DFT (PBEsol) run on monoclinic Ga4P3As (Cm) finished: cell volume (16 atoms) = 331.4 Å³
MACE-MPA-0 (machine-learned potential) run on hexagonal NbTi5 (P6/mmm) finished: cell volume (Z = 1) = 103.7 Å³
DFT (PBE) run on orthorhombic Ni3Hf2Si4 (Cmce) finished: cell volume (36 atoms) = 488.6 Å³
DFT (r2SCAN) run on tetragonal Au3Mg4Ge (P4/mmm) finished: cell volume = 143.0 Å³, number of atoms in the cell = 8
rVV10+U run on monoclinic USbAsO6 (Cm) finished: cell volume (Z = 2) = 269.6 Å³, volume per atom = 14.98 Å³
hybrid DFT (HSE06) run on monoclinic Pb4Se3S5 (Cm) finished: cell volume = 660.5 Å³, number of formula units Z = 2
DFT (r2SCAN) run on tetragonal Pd7ScTe2 (I4/mmm) finished: cell volume (20 atoms) = 363.4 Å³
DFT (PBEsol) run on TiPt4Al3 (P4/mmm) finished: cell volume (8 atoms) = 117.2 Å³, volume per atom = 14.65 Å³
rev-vdW-DF2 run on WMo3Te8 (P-6m2) finished: cell volume (12 atoms) = 304.6 Å³
DFT (r2SCAN) run on Ca2ScRuO6 (P21/c) finished: cell volume = 236.6 Å³, number of formula units Z = 2, volume per atom = 11.83 Å³
PET-OMat-S (machine-learned potential) run on monoclinic Ga6N2P3As (Cm) finished: cell volume = 428.4 Å³, number of atoms in the cell = 24, volume per atom = 17.85 Å³
SevenNet-l3i5 (machine-learned potential) run on Ni3Sn4 (C2/m) finished: cell volume = 255.2 Å³, number of formula units Z = 2, volume per atom = 18.23 Å³
PBE+D4 run on monoclinic Ga3PAsSb (Cm) finished: cell volume (12 atoms) = 284.7 Å³
r²SCANh run on triclinic LiSiSe2 (P-1) finished: cell volume (24 atoms) = 557.8 Å³
r²SCAN+rVV10 run on monoclinic TaRb2Cl4F2 (C2/m) finished: cell volume (18 atoms) = 453.8 Å³
hybrid DFT (HSE06) run on monoclinic Ti2In2O7 (C2/m) finished: cell volume = 300.5 Å³, number of formula units Z = 2, volume per atom = 13.66 Å³
DFT (r2SCAN) run on orthorhombic Gd4GeO8 (Pnma) finished: cell volume (Z = 4) = 733.7 Å³, volume per atom = 14.11 Å³
PBE+U run on monoclinic CrCoRbF6 (C2/m) finished: cell volume (Z = 4) = 574.6 Å³, volume per atom = 15.96 Å³
hybrid DFT (HSE06) run on tetragonal InLa2MgN (P4/mmm) finished: cell volume (5 atoms) = 119.5 Å³
MACE-MPA-0+D3(BJ) (machine-learned potential) run on tsumoite (BiTe) finished: cell volume = 410.1 Å³, number of formula units Z = 6
DFT (PBEsol) run on Hf2GeN (P63/mmc) finished: cell volume (8 atoms) = 119.1 Å³
r²SCAN+D4 run on orthorhombic GeSe (Cmcm) finished: cell volume (8 atoms) = 212.3 Å³
DFT (LDA) run on cubic In4PN3 (P-43m) finished: cell volume (Z = 1) = 137.5 Å³
DFT (PBEsol) run on rhombohedral Al2ScYO6 (R-3) finished: cell volume (hexagonal axes) = 349.9 Å³, number of atoms in the cell = 30
PET-MAD-S 1.6 (machine-learned potential) run on tetragonal Ge4SSe2Te (I-4m2) finished: cell volume = 368.4 Å³, number of atoms in the cell = 16, volume per atom = 23.03 Å³
DFT (r2SCAN) run on Tm3Pt5 (Cmcm) finished: cell volume = 602.2 Å³, number of formula units Z = 4, volume per atom = 18.82 Å³
DFT (PBEsol) run on rhombohedral BiAgO3 (R-3) finished: cell volume (hexagonal axes, 30 atoms) = 432.3 Å³, volume per atom = 14.41 Å³
AM05 run on tetragonal Ca4AsSbO (I4mm) finished: cell volume = 335.3 Å³, number of formula units Z = 2
DFT (r2SCAN) run on orthorhombic Zn2AuZr (Cmcm) finished: cell volume (Z = 4) = 270.7 Å³
r²SCANh run on trigonal Ca2H3Br (P-3m1) finished: cell volume (6 atoms) = 90.00 Å³, volume per atom = 15.00 Å³
DFT (r2SCAN) run on orthorhombic Ir5Cs2O10 (Amm2) finished: cell volume = 1182 Å³, number of atoms in the cell = 68, volume per atom = 17.38 Å³
r²SCAN+U+rVV10 run on Hg2Co12Si16O41Cl8 (Cm) finished: cell volume (Z = 2) = 2142 Å³